First-principles data

At the Boltzmann equation in PET-MAD, on a structure that the potential relaxed and DFT didn't, with N's mass set to 1 level, wurtzite InN [P63mc] (temperature: 300, mass of: N, mass: 1.0) (remark: without scattering by electrons) shows a mean lattice thermal conductivity at 300 K by the Boltzmann equation in a learned potential, with one element's mass changed of 131.27 W/(m K), a lattice thermal conductivity in its best direction at 300 K by the Boltzmann equation in a learned potential, with one element's mass changed of 149.67 W/(m K), a lattice thermal conductivity in its worst direction at 300 K by the Boltzmann equation in a learned potential, with one element's mass changed of 122.06 W/(m K), a ratio of the best direction's lattice thermal conductivity to the worst's at 300 K by the Boltzmann equation in a learned potential, with one element's mass changed of 1.23, a mean lattice thermal conductivity with one isotope of each element at 300 K by the Boltzmann equation in a learned potential, with one element's mass changed of 133.05 W/(m K) and a lattice thermal conductivity along a at 300 K by the Boltzmann equation in a learned potential, with one element's mass changed of 122.06 W/(m K).